formula; symmetry; functional; average interlayer spacing [Å]
In2Ga2S3Se; Cm; r²SCAN+D3(BJ); 8.059